Simulation summary

Within rVV10, monoclinic CuSe [C2/m] is found to have a conventional cell volume of 153.2 Å³, a number of formula units Z of 4 and a volume per atom of 19.15 Å³.
Within r²SCAN, orthorhombic NiAgSn8 [C222] is found to have a conventional cell volume of 485.1 Å³, a number of atoms in the cell of 20 and a volume per atom of 24.25 Å³.
monoclinic La5TlSe3S [Cm] was studied in PET-MAD-S 1.6 (machine-learned potential), where its conventional cell volume (Z = 2) equals 577.8 Å³.
Within r²SCAN, rhombohedral Ba2Pd6AlP [R-3m] is found to have a conventional cell volume (hexagonal axes, Z = 3) of 634.8 Å³.
CdCl2-type CoCl2 [R-3m] was studied in MS2, where its conventional cell volume (hexagonal axes, 9 atoms) equals 202.4 Å³.
Within r²SCAN, tetragonal Be2SnSiP4 [I-4] is found to have a conventional cell volume of 292.0 Å³, a number of formula units Z of 2 and a volume per atom of 18.25 Å³.
Within r²SCAN, tetragonal La2ScBC3 [P4/mmm] is found to have a conventional cell volume (Z = 1) of 115.3 Å³ and a volume per atom of 16.47 Å³.
stannite Cu2HgSnSe4 [I-42m] was studied in r²SCAN, where its conventional cell volume (Z = 2) equals 394.9 Å³.